Sr4AgSn3 (Pmm2) by r²SCAN => elastic constant (C44) 15.5 GPa, elastic constant (C55) 19.9 GPa, elastic constant (C66) 25.7 GPa
rock-salt titanium nitride (Fm-3m), +2.4% biaxial strain in the (111) plane by r²SCAN => density of states within about 0.2 eV of the Fermi level 0.429 states/eV per atom, mean Fermi velocity 6.903 10⁵ m/s, Drude plasma energy (mean over directions) 7.597 eV, Drude plasma energy (in the basal plane) 7.487 eV, Drude plasma energy (along c) 7.813 eV, resistivity times mean free path, ρλ (mean over directions) 6.186 10⁻¹⁶ Ω m² [experimental value: unstrained TiN (Fm-3m): plasma energy 7 eV]
AgGa2AsS2 (Pnnm) by r²SCAN => density 4.79 g/cm³, energy above competing phases 33 meV/atom, cohesive energy 3.43 eV/atom
scheelite-type LuVO4 (I41/a), (001) surface, ending in 2 O over LuV, from the bulk band edges by HSE06 => surface electron affinity 4.30 eV
double perovskite Nd2MgIrO6 by r²SCAN => shear modulus 67 GPa, Young's modulus 178 GPa
Ag2CdSnSe2S2 (C2) by r²SCAN and r²SCAN+rVV10 => static dielectric constant 11.0
NaAlSi (P4/nmm) by r²SCAN => density 2.11 g/cm³, energy above competing phases -103 meV/atom, cohesive energy 3.27 eV/atom, states at Fermi level 0.13 per eV per atom
Co3Ni12Ga (P4/mmm) by r²SCAN => electrons per atom (filled shells, Co 3d) 7.7, band centre from the Fermi level (filled shells, Co 3d) -3.02 eV, electrons per atom (filled shells, Ni 3d) 8.8, band centre from the Fermi level (filled shells, Ni 3d) -2.41 eV, electrons per atom (filled shells, Ga 4s) 1.3, band centre from the Fermi level (filled shells, Ga 4s) -7.73 eV
Zr8Pd3In (P4/mmm) by r²SCAN => interband ε2 (0.5 eV) 53, interband ε2 (0.75 eV) 41, interband ε2 (1 eV) 34, interband ε2 (1.25 eV) 32, interband ε2 (1.5 eV) 34, interband ε2 (2 eV) 27
PdO2 (P42/mnm) by r²SCAN => hydrostatic bulk modulus 210 GPa
GaAlP2 (R3m) by r²SCAN => band edge's slope at 300 K (valence edge at a fixed lattice) 0.18 meV/K, band edge's zero point shift (valence edge at a fixed lattice) 43 meV, band edge's shift at 300 K (valence edge at a fixed lattice) 78 meV
Nb2V3Ge (P63/mmc) by r²SCAN => elastic constant (C11) 264 GPa, elastic constant (C12) 159 GPa, elastic constant (C13) 132 GPa, elastic constant (C33) 357 GPa, elastic constant (C44) 76.7 GPa